Calculated properties

BaSrH2Br4 (space group P1, No. 1), P1 ordering, 58% unlike pairs by HSE06 -> ΔE relative to the Pm configuration 5.068 meV per atom
SrMg4Ir (space group Pmma, No. 51) by r2SCAN -> number of 5d electrons per iridium atom in filled states 8.9, centroid of the occupied Ir 5d PDOS (EF = 0) -2.24 eV
cubic double perovskite Sr2AlNbO6, holes by r2SCAN+SOC -> (PF/τ)_max (300 K) 32 ×10¹⁰ W/(m K² s), (PF/τ)_max (600 K) 68 ×10¹⁰ W/(m K² s), (PF/τ)_max (900 K) 90 ×10¹⁰ W/(m K² s)
ordered SrSe0.25Te0.75 (space group Cmmm, No. 65), uniaxial strain ∥ [100]: +1.2% by MVS -> mh* (harmonic average over directions) 0.464 m_0
ScMn6Ga6 (space group Imm2, No. 44) by r2SCAN -> elastic modulus c44 61.8 GPa, elastic modulus c55 58.7 GPa, elastic modulus c66 63.0 GPa
TiNi5Sb (space group P4/mmm, No. 123) by r2SCAN -> theoretical band-gap energy (incl. SOC) 0.00 eV
KAg3F4 (space group Pm-3n, No. 223) by r2SCAN -> energy above the ground-state hull 66 meV per atom, E_coh per atom 3.17 eV per atom, crystal density 5.34 g/cm^3
BaMg2Bi2 (space group P-3m1, No. 164) by HSE06 -> theoretical smallest direct gap 1.06 eV
Ga3AlAs2Bi2 (space group Pmm2, No. 25) by PET-OMat-S (machine-learned potential) -> G_VRH 27.01 GPa, Hill-averaged Young's modulus 67.40 GPa, ν (Hill average) 0.248, polycrystalline longitudinal sound velocity 3.707 km s⁻¹, isotropic aggregate VS 2.146 km s⁻¹, elastic Debye temperature θD 232.3 K
YMg4Au5 (space group P4/mmm, No. 123) by r2SCAN -> absorption cross section per unit volume of a small sphere in water from 400 to 700 nm 17 μm²/μm³, absorption cross section per unit volume of a small sphere in water from 700 to 1350 nm 2.7 μm²/μm³
BaSrZr2SeS5 (space group Pmc21, No. 26) by HSE06 -> theoretical smallest direct gap 1.81 eV, theoretical band-gap energy (incl. SOC) 1.75 eV, crystal density 4.32 g/cm^3, energy above the convex hull of competing phases 28 meV per atom
TiTaB (space group Cmcm, No. 63) by r2SCAN -> DOS at EF with SOC 0.49 per eV per atom, cohesive energy with SOC 6.66 eV per atom